DFT results

PAt3 (R-3) by r2SCAN+D3(BJ) -> min. optical phonon freq. at Γ (imag. as negative) 23.83 cm⁻¹
Ti (P6/mmm) by DFT (r2SCAN) -> min. optical phonon freq. at Γ (imag. as negative) 153.7 cm⁻¹
Zr2CuZn (P4/mmm), cell parameters taken from Zr2AuZn by DFT (PBEsol) -> min. optical phonon freq. at Γ (imag. as negative) 94.13 cm⁻¹
Lu2In3Ga3N8 (P3m1), cell parameters taken from Sc2In3Ga3N8 by Hartree-Fock -> min. optical phonon freq. at Γ (imag. as negative) 35.73 cm⁻¹
Hf2Ti2O (P-3m1), on the lattice of Hf2Zr2O by hybrid DFT (HSE06) -> min. optical phonon freq. at Γ (imag. as negative) 58.02 cm⁻¹
Sn2SiGe5 (Cm), under biaxial strain of +3% in the (001) plane, other dimensions fixed by GFN1-xTB (tight binding) -> min. optical phonon freq. at Γ (imag. as negative) 43.57 cm⁻¹
Sn5Pb4Si (R3m) by DFT (r2SCAN) -> min. optical phonon freq. at Γ (imag. as negative) 15.09 cm⁻¹
LiC2N3 (Cmcm) by r2SCAN+D3(BJ) -> min. optical phonon freq. at Γ (imag. as negative) 43.50 cm⁻¹
Mo3B4 (Immm) by PET-OMAD-S (machine-learned potential) -> min. optical phonon freq. at Γ (imag. as negative) 138.4 cm⁻¹
platinum digermanide (Pnnm), +3.6% [001] uniaxial strain, lateral dimensions fixed by DFT (r2SCAN) -> min. optical phonon freq. at Γ (imag. as negative) 80.78 cm⁻¹
RbKBr2 (Fm-3m) by SOGGA -> min. optical phonon freq. at Γ (imag. as negative) 81.40 cm⁻¹
Ir3In2Al (P4/mmm) by DFT (r2SCAN) -> min. optical phonon freq. at Γ (imag. as negative) 62.91 cm⁻¹